{"compound": "Li2Pd3Al", "space_group": "P-3m1", "method": "r²SCAN", "EFG Vzz (Li) [×10²¹ V/m²]": 0.00, "EFG Vzz (Al) [×10²¹ V/m²]": -0.16, "η of the EFG at Al": 0.00, "magnitude of the Al quadrupole coupling constant [MHz]": 0.563, "highest nuclear quadrupole resonance frequency of aluminum [MHz]": 0.169}
{"compound": "ZnAu2Y2", "space_group": "P4/mbm, tetragonal", "method": "r²SCAN", "EFG Vzz (Y) [×10²¹ V/m²]": 4.88, "η of the EFG at Y": 0.47, "EFG Vzz (Zn) [×10²¹ V/m²]": 4.27, "η of the EFG at Zn": 0.00, "magnitude of the Zn quadrupole coupling constant [MHz]": 12.6, "highest nuclear quadrupole resonance frequency of zinc [MHz]": 3.78}
{"compound": "MgRaF4", "space_group": "Cmc21, orthorhombic", "method": "r²SCAN", "EFG Vzz (Ra) [×10²¹ V/m²]": 15.8, "η of the EFG at Ra": 0.03, "EFG Vzz (Mg) [×10²¹ V/m²]": 1.86, "η of the EFG at Mg": 0.28, "magnitude of the Mg quadrupole coupling constant [MHz]": 8.95, "highest nuclear quadrupole resonance frequency of magnesium [MHz]": 2.65}
{"compound": "LaScPd2Sn2", "space_group": "P-3m1", "method": "r²SCAN", "EFG Vzz (La) [×10²¹ V/m²]": -3.54, "η of the EFG at La": 0.00, "magnitude of the La quadrupole coupling constant [MHz]": 17.6, "highest nuclear quadrupole resonance frequency of lanthanum [MHz]": 3.78, "EFG Vzz (Sc) [×10²¹ V/m²]": 1.82, "η of the EFG at Sc": 0.00}